Values from experiment

| compound | Sommerfeld coefficient [mJ/(mol K²)], experimental |
|---|---|
| PbMo6S8 (Chevrel) | 105 |
| PuCoGa5 (approximate value) | 80 |
| NbC0.770 (powder, pressed powder heated in He at 1700 C) | 2.1 |
| CeMg2 (Fd-3m, MgCu2 type, high-temperature value, from above the magnetic transition) | 30 |
| Os | 2.3 |
| Lu2Pt6Ga15 (P63/mmc, hexagonal Sc0.67Fe2Si5 type) | 19 |
| UBe13 | 1100 |
| Cu1.8Mo6S8 (Chevrel) | 63 |
| Eu | 5.8 |
| Cs | 3.2 |
| K (Im-3m, bcc) | 2.1 |
| Cu0.83Pd0.17 (disordered) | 0.74 |